| crystal | space group | case | functional | remark | result |
|---|---|---|---|---|---|
| Hf5S2Se6Te2 | P3m1 | neutral Te vacancy (site 2 of 2), 45-atom cell, from the pure elements | HSE06+D3(BJ) | doubtful: it includes the strain energy of another functional's geometry | ΔEf 3.49 eV |
| La6WO12 | R-3 | at a temperature of 600 K | DFT (r2SCAN) | - | percentage ratio of third-order to harmonic forces under classical thermal sampling 21; percentage share of four-phonon interactions in the scattering of heat-conducting phonons 10; coherences' conductivity κC as a percentage of total lattice thermal conductivity 30 |
| InAl3P2SbAs | Cm | - | DFT-PBEsol | - | directional harmonic mean hole mass ⟨1/mh*⟩⁻¹ 0.225 m₀ |
| Nb2AlC MAX phase | P6_3/mmc | Co as a dilute alloying solute | DFT (r2SCAN) | it replaces Al; with a chemical potential of -0.49 eV for the replaced atom | solution energy E_sol (elemental solute reference) 1.14 eV |
| NiAs-type NbS | P6_3/mmc | [1-100] axis strained by +2%, remaining dimensions unchanged | DFT (LDA) | - | lowest zone-center optical phonon frequency (negative if imaginary) 150.0 1/cm |
| InGaAlSb3 | Imm2 | (001) facet | r²SCAN+rVV10 | - | γ_surf 0.79 J/m2 |
| Ba3In2GeSi | Imm2 | - | hybrid DFT (HSE06) | - | calculated band gap Eg 0.00 eV |
| Hf4Zr | I4/m | - | DFT-PBEsol | - | cell volume per atom 21.7 Å^3/atom |
| Hf3Zr5O15 | P1 | neutral Zr vacancy, Zr-rich | DFT (r2SCAN) | - | ΔEf 1.70 eV |
| ZrPdAl2 | Cmcm | - | DFT (r2SCAN) | - | interband part of Im ε(ω) at a photon energy of 3 eV 12; interband part of Im ε(ω) at a photon energy of 5 eV 12 |
| CuAg2Zn5 | I4/mmm | - | DFT (r2SCAN) | - | Cu 3d orbital occupancy per atom 9.8; occupied Cu 3d band centre relative to EF -3.52 eV; Ag 4d orbital occupancy per atom 9.9; occupied Ag 4d band centre relative to EF -5.49 eV; Zn 3d orbital occupancy per atom 10; occupied Zn 3d band centre relative to EF -7.94 eV |
| Er3CuGeS7 | P6_3 | at a temperature of 600 K | DFT (r2SCAN) | - | frequency ω at which the normalized cumulative κL reaches 50% 36 1/cm; frequency ω at which the normalized cumulative κL reaches 90% 73 1/cm |